[r2SCAN+rVV10] Pb3Sb2Te6 (C2/m): volume of the unit cell = 769.6 Å³, number of formula units Z = 2
[r2SCAN meta-GGA] Ca3(BO3)As (P63/mmc): volume of the unit cell (16 atoms) = 269.9 Å³
[PET-OMat-S (machine-learned potential)] Na2In3Sn3 (Pmmm): volume of the unit cell (Z = 1) = 213.1 Å³
[r2SCAN meta-GGA] Ac3Bi2Sb (P-3m1): volume of the unit cell = 243.2 Å³, number of atoms in the cell = 6
[DFT (PBE)] Sc3MgN (Pm-3m): volume of the unit cell = 92.45 Å³, number of atoms in the cell = 5, volume per atom = 18.49 Å³
[r2SCAN meta-GGA] NaPuSeS (R3m): volume of the unit cell (hexagonal axes) = 304.8 Å³, number of atoms in the cell = 12
[DFT (PBEsol)] Ta2TiN3 (P-6): volume of the unit cell = 65.21 Å³, number of atoms in the cell = 6
[DFT (PBEsol)] Cu2Au7 (P-31m): volume of the unit cell (Z = 1) = 145.6 Å³